Simulation summary

Ge<sub>2</sub>As<sub>2</sub>Te<sub>5</sub> (P-3m1) by r²SCAN+D4 => cell volume V (Z = 1) 257.6 Å³